Simulation summary

| formula | space group | functional | result |
|---|---|---|---|
| ordered Hg$_{0.5}$Zn$_{0.5}$SnSb$_{2}$ | No. 40 | r2SCAN | volume of the unit cell (32 atoms) 1068 Å³; volume per atom 33.37 Å³ |
| titanite-type CaSi$_{2}$O$_{5}$ | No. 15 | MS2 | volume of the unit cell 321.0 Å³; number of formula units Z 4 |
| double perovskite Ba$_{2}$ZnOsO$_{6}$ | - | r2SCAN | volume of the unit cell 530.0 Å³; number of formula units Z 4; volume per atom 13.25 Å³ |
| V3Mo5 | P4/mmm | r2SCAN+rVV10 | volume of the unit cell (Z = 1) 116.3 Å³ |
| scandium(III) nitride | No. 136 | PBEsol | volume of the unit cell 115.7 Å³; number of atoms in the cell 8 |
| ordered AlTe$_{0.75}$Se$_{0.25}$At | No. 1 | LDA | volume of the unit cell 417.7 Å³; number of atoms in the cell 12; volume per atom 34.81 Å³ |
| Ca2NBr | R-3m | r2SCAN | volume of the unit cell (hexagonal axes) 244.1 Å³; number of atoms in the cell 12; volume per atom 20.34 Å³ |
| HfSnZrTiS8 | P2/m | PBE+D3(BJ) | volume of the unit cell 252.2 Å³; number of formula units Z 1 |